DFT results

At the MACE-MPA-0 (machine-learned potential) level, BAl₃Sb₂As₂ (space group #38) shows a unit cell volume (16 atoms) of 375.9 Å³ and a volume per atom of 23.50 Å³.

At the r2SCAN+SOC level, MoNi2Ru (space group P4/mmm) shows a cell volume V (Z = 1) of 50.03 Å³ and a volume per atom of 12.51 Å³.

At the r2SCAN+rVV10 level, rock-salt InSe (space group Fm-3m) shows a conventional cell volume (8 atoms) of 198.1 Å³ and a volume per atom of 24.76 Å³.

At the PET-OMat-S (machine-learned potential) level, β-Ga₂O₃ shows a unit cell volume (20 atoms) of 220.0 Å³.

According to PET-OMat-S (machine-learned potential), Ta3Nb8 (space group C2/m) has a cell volume V of 402.4 Å³ and a number of formula units Z of 2.

At the hybrid DFT (HSE06) level, AlCrSbO6 (space group P42nm) shows a conventional cell volume (18 atoms) of 177.1 Å³.

According to MACE-MPA-0 (machine-learned potential), Ga₂Bi₂SrO₇ (space group #155) has a cell volume V (hexagonal axes, 36 atoms) of 648.0 Å³ and a volume per atom of 18.00 Å³.

At the DFT (r2SCAN) level, CuSi₅P₂ (space group #115) shows a conventional cell volume (Z = 1) of 151.4 Å³ and a volume per atom of 18.92 Å³.

According to PET-OMat-S+D3(BJ) (machine-learned potential), Ga₃CuAs₂Te₂ (space group #115) has a volume of the conventional unit cell of 199.2 Å³ and a number of formula units Z of 1.

At the PET-OMat-S (machine-learned potential) level, PdCo₃Fe₄ (space group #123) shows a unit cell volume (8 atoms) of 97.28 Å³ and a volume per atom of 12.16 Å³.

According to DFT (PBEsol), Hg₃S₂Se (space group #156) has a volume of the conventional unit cell (Z = 2) of 319.9 Å³ and a volume per atom of 26.66 Å³.

According to MACE-MPA-0 (machine-learned potential), PtTiSr₂O₆ (space group #124) has a cell volume V (20 atoms) of 251.7 Å³ and a volume per atom of 12.59 Å³.

According to DFT-LDA, PbKIClBr (space group #47) has a unit-cell volume (5 atoms) of 197.0 Å³ and a volume per atom of 39.39 Å³.

According to r2SCAN+rVV10, C5H4 (space group C2/m) has a conventional cell volume of 207.4 Å³ and a number of atoms in the cell of 36.

At the DFT (PBE) level, PtSi (space group #221) shows a conventional cell volume of 29.17 Å³, a number of formula units Z of 1 and a volume per atom of 14.59 Å³.

According to rev-vdW-DF2, BN (space group #216) has a unit cell volume (8 atoms) of 47.58 Å³ and a volume per atom of 5.947 Å³.

According to DFT (r2SCAN), AlCsSi (space group #129) has a unit cell volume of 175.1 Å³ and a number of formula units Z of 2.

At the DFT (r2SCAN) level, BaSiH₆ (space group #225) shows a volume of the unit cell (32 atoms) of 553.0 Å³.

At the PET-MAD-S 1.6 (machine-learned potential) level, Te₃MoO₁₂ (space group #123) shows a unit cell volume (16 atoms) of 217.7 Å³.

According to PET-OMAD-S (machine-learned potential), SiSn (space group #186) has a unit cell volume of 107.5 Å³ and a number of formula units Z of 2.

At the DFT (r2SCAN) level, Ti₄O₅ (space group #87) shows a unit-cell volume (18 atoms) of 180.3 Å³.

At the mBEEF level, WSTe (space group #216) shows a unit cell volume of 1076 Å³ and a number of atoms in the cell of 48.

At the PBE+D3(BJ) level, Mg₂RbAsSe (space group #119) shows a cell volume (10 atoms) of 316.4 Å³.

At the EAM (force field) level, Pt (space group #194) shows a cell volume of 60.60 Å³ and a number of atoms in the cell of 4.

According to DFT (r2SCAN), Ga₂Pd₈Ni (space group #12) has a volume of the unit cell (Z = 2) of 318.8 Å³.

According to r2SCAN+SOC, Y₂Se₃ (space group #15) has a cell volume V of 578.8 Å³ and a number of formula units Z of 4.

At the r2SCAN+rVV10 level, GaInCu₂Te₂Se₂ (space group #5) shows a cell volume V of 408.8 Å³ and a number of formula units Z of 2.

At the DFT-LDA level, Al₂Ga₂N₃P (space group #8) shows a cell volume V of 203.7 Å³ and a number of formula units Z of 2.

At the r2SCAN+rVV10 level, PuRbCs₂Cl₆ (space group #14) shows a unit cell volume of 726.6 Å³, a number of formula units Z of 2 and a volume per atom of 36.33 Å³.

According to DFT (r2SCAN), AlSc₃Ge₂Se₂ (space group #139) has a volume of the conventional unit cell of 328.5 Å³ and a number of formula units Z of 2.

According to DFT (r2SCAN), CrN (space group #139) has a cell volume V of 35.99 Å³, a number of atoms in the cell of 4 and a volume per atom of 8.998 Å³.

According to PET-MAD-S 1.6 (machine-learned potential), ZnCa₄Te₄S (space group #71) has a unit-cell volume (Z = 2) of 583.1 Å³.